Simulation summary

We ran DFT (r2SCAN) on the monoclinic Y5Au2 (11-1) surface (space group C2/c, No. 15) and found that its surface formation energy is 1.2 J/m2. We ran DFT-PBEsol on the hexagonal HfNbCS (11-20) surface (space group P-6m2, No. 187) (film thickness 6.6 Å) and found that its surface formation energy is 2.4 J/m2. We ran DFT (r2SCAN) on the orthorhombic CeIrZn2 (100) surface (space group Cmcm, No. 63) and found that its surface formation energy is 1.4 J/m2. We ran DFT (r2SCAN) on the tetragonal Sc4Rh3Ir (104) surface (space group I4/mmm, No. 139) and found that its surface formation energy is 2.0 J/m2.